Within DFT (r2SCAN), hP12-WB2 (P63/mmc) is found to have a ΔE_hull of 34 meV atom⁻¹, a cohesive energy of 7.12 eV per atom, a Fermi-level density of states of 0.25 per eV per atom, an unrenormalized Sommerfeld coefficient γ_0 of 1.74 mJ/(mol K²), a mass density of 12.45 g/cc and a SOC-corrected formation energy of -0.310 eV per atom. Experimentally, WB2 (hexagonal) has a density of 12.75 g/cm³.
AuPd₈Pt₃ (P1̄, No. 2) was studied in DFT (r2SCAN), where its ΔE_hull equals 17 meV atom⁻¹, its cohesive energy equals 4.47 eV per atom, its Fermi-level density of states equals 1.30 per eV per atom, its unrenormalized Sommerfeld coefficient γ_0 equals 36.8 mJ/(mol K²), its mass density equals 14.84 g/cc and its SOC-corrected formation energy equals -0.034 eV per atom.
Within DFT (r2SCAN), YSc2PtAu2In3 (Amm2) is found to have a ΔE_hull of 8 meV atom⁻¹, a cohesive energy of 4.42 eV per atom, a Fermi-level density of states of 0.43 per eV per atom, an unrenormalized Sommerfeld coefficient γ_0 of 9.09 mJ/(mol K²), a mass density of 9.82 g/cc and a SOC-corrected formation energy of -0.893 eV per atom.
Within DFT (r2SCAN), AgBaInPt (R3m, No. 160) is found to have a ΔE_hull of 55 meV atom⁻¹, a cohesive energy of 3.82 eV per atom, a Fermi-level density of states of 0.51 per eV per atom, an unrenormalized Sommerfeld coefficient γ_0 of 4.80 mJ/(mol K²), a mass density of 8.50 g/cc and a SOC-corrected formation energy of -0.558 eV per atom.
Ca₂N₅W₂ (C2/m, No. 12) was studied in DFT (r2SCAN), where its ΔE_hull equals 66 meV atom⁻¹, its cohesive energy equals 5.83 eV per atom, its Fermi-level density of states equals 0.15 per eV per atom, its unrenormalized Sommerfeld coefficient γ_0 equals 3.24 mJ/(mol K²), its mass density equals 6.58 g/cc and its SOC-corrected formation energy equals -0.924 eV per atom.
Cu₂Pd₅SbSr₂ (P4/mbm, No. 127) was studied in DFT (r2SCAN), where its ΔE_hull equals 47 meV atom⁻¹, its cohesive energy equals 3.97 eV per atom, its Fermi-level density of states equals 0.19 per eV per atom, its unrenormalized Sommerfeld coefficient γ_0 equals 4.5 mJ/(mol K²), its mass density equals 8.67 g/cc and its SOC-corrected formation energy equals -0.524 eV per atom.
Within DFT (r2SCAN), Co₄Si (I4/m, No. 87) is found to have a ΔE_hull of 84 meV atom⁻¹, a cohesive energy of 4.82 eV per atom, a Fermi-level density of states of 0.68 per eV per atom, an unrenormalized Sommerfeld coefficient γ_0 of 8.00 mJ/(mol K²) and a mass density of 8.10 g/cc.
Within DFT (r2SCAN), Fe₁₂P₇Tm₂ (P6̄, No. 174) is found to have a ΔE_hull of 25 meV atom⁻¹, a Fermi-level density of states of 0.52 per eV per atom, an unrenormalized Sommerfeld coefficient γ_0 of 25.8 mJ/(mol K²), a mass density of 7.84 g/cc and a net non-4f magnetic moment of 0.00 μB per formula unit.
Within r2SCAN+rVV10, Ba3Bi2O (Cmcm) is found to have a ΔE_hull of 58 meV atom⁻¹, a cohesive energy of 4.09 eV per atom, a Fermi-level density of states of 0.19 per eV per atom, an unrenormalized Sommerfeld coefficient γ_0 of 2.64 mJ/(mol K²), a mass density of 6.67 g/cc and a SOC-corrected formation energy of -1.669 eV per atom.
Within DFT (r2SCAN), Mn₁₂P₇Th₂ (P6̄, No. 174) is found to have a ΔE_hull of 7 meV atom⁻¹, a cohesive energy of 4.26 eV per atom, a Fermi-level density of states of 0.52 per eV per atom, an unrenormalized Sommerfeld coefficient γ_0 of 25.8 mJ/(mol K²), a mass density of 7.28 g/cc and a SOC-corrected formation energy of -0.720 eV per atom.
Within DFT (r2SCAN), Hf2Pd2Al (P4/mbm) is found to have a ΔE_hull of 64 meV atom⁻¹, a cohesive energy of 5.57 eV per atom, a Fermi-level density of states of 0.52 per eV per atom, an unrenormalized Sommerfeld coefficient γ_0 of 6.10 mJ/(mol K²), a mass density of 10.92 g/cc and a SOC-corrected formation energy of -0.670 eV per atom.
CuHfNiZn (F4̄3m, No. 216) was studied in DFT (r2SCAN), where its ΔE_hull equals 53 meV atom⁻¹, its cohesive energy equals 4.39 eV per atom, its Fermi-level density of states equals 0.63 per eV per atom, its unrenormalized Sommerfeld coefficient γ_0 equals 5.92 mJ/(mol K²), its mass density equals 10.88 g/cc and its SOC-corrected formation energy equals -0.296 eV per atom.